At the r2SCAN + SOC level, Na4Fe2O5 (space group P2_1/c, No. 14) shows a magnetic anisotropy energy of 0.035 meV per magnetic atom.

According to r2SCAN + SOC, BaFe(BO3)2 (space group P-1, No. 2) has a magnetic anisotropy energy of 0.89 meV per magnetic atom.